First-principles data

When Rh3CuZn4 (space group I4/mmm) is calculated with DFT-r2SCAN, the resistivity at 300 K of a square wire 8 nm wide in r2SCAN, with any correction for spin-orbit coupling is 16.8 μΩ cm, the Drude lifetime of the electrons at 300 K in r2SCAN, with any correction for spin-orbit coupling is 32.0 fs, the phonon-limited resistivity at 77 K by Ziman's formula in r2SCAN, with any correction for spin-orbit coupling is 0.89 μΩ cm, the plasma energy in r2SCAN, with any correction for spin-orbit coupling is 5.44 eV, the rise of the phonon-limited resistivity with temperature at 300 K in r2SCAN, with any correction for spin-orbit coupling is 0.356 % per K and the ratio of the highest to the lowest resistivity by direction is 1.40.
When β-LiAl is calculated with DFT-r2SCAN, the resistivity at 300 K of a square wire 8 nm wide in r2SCAN, with any correction for spin-orbit coupling is 103.1 μΩ cm, the Drude lifetime of the electrons at 300 K in r2SCAN, with any correction for spin-orbit coupling is 19.3 fs, the phonon-limited resistivity at 77 K by Ziman's formula is 4.38 μΩ cm, the plasma energy in r2SCAN, with any correction for spin-orbit coupling is 2.54 eV, the rise of the phonon-limited resistivity with temperature at 300 K in r2SCAN, with any correction for spin-orbit coupling is 0.394 % per K and the ratio of the highest to the lowest resistivity by direction in r2SCAN, with any correction for spin-orbit coupling is 1.00.
We ran DFT-r2SCAN on CaY2Pd3Al3 (space group Amm2) and found that its resistivity at 300 K of a square wire 8 nm wide in r2SCAN, with any correction for spin-orbit coupling is 27.1 μΩ cm, its Drude lifetime of the electrons at 300 K in r2SCAN, with any correction for spin-orbit coupling is 8.3 fs, its phonon-limited resistivity at 77 K by Ziman's formula in r2SCAN, with any correction for spin-orbit coupling is 6.76 μΩ cm, its plasma energy in r2SCAN, with any correction for spin-orbit coupling is 3.96 eV, its rise of the phonon-limited resistivity with temperature at 300 K is 0.356 % per K and its ratio of the highest to the lowest resistivity by direction in r2SCAN, with any correction for spin-orbit coupling is 2.76.
When cubic Sc₄Ni₇Si₆ (space group Im3̄m) is calculated with DFT-r2SCAN, the resistivity at 300 K of a square wire 8 nm wide in r2SCAN, with any correction for spin-orbit coupling is 135.2 μΩ cm, the Drude lifetime of the electrons at 300 K in r2SCAN, with any correction for spin-orbit coupling is 11.5 fs, the phonon-limited resistivity at 77 K by Ziman's formula in r2SCAN, with any correction for spin-orbit coupling is 14.18 μΩ cm, the plasma energy in r2SCAN, with any correction for spin-orbit coupling is 1.98 eV, the rise of the phonon-limited resistivity with temperature at 300 K is 0.380 % per K and the ratio of the highest to the lowest resistivity by direction in r2SCAN, with any correction for spin-orbit coupling is 1.00.
When hexagonal Sr₃ZnAl₄ (space group P6₃mc) (spin-orbit: if heavy) is calculated with DFT-r2SCAN, the resistivity at 300 K of a square wire 8 nm wide in r2SCAN, with any correction for spin-orbit coupling is 61.8 μΩ cm.
When Zr4CuP (space group P4/mcc) is calculated with DFT-r2SCAN, the resistivity at 300 K of a square wire 8 nm wide in r2SCAN, with any correction for spin-orbit coupling is 51.5 μΩ cm, the Drude lifetime of the electrons at 300 K in r2SCAN, with any correction for spin-orbit coupling is 8.1 fs, the phonon-limited resistivity at 77 K by Ziman's formula in r2SCAN, with any correction for spin-orbit coupling is 10.33 μΩ cm, the plasma energy in r2SCAN, with any correction for spin-orbit coupling is 3.06 eV, the rise of the phonon-limited resistivity with temperature at 300 K in r2SCAN, with any correction for spin-orbit coupling is 0.361 % per K and the ratio of the highest to the lowest resistivity by direction in r2SCAN, with any correction for spin-orbit coupling is 2.03.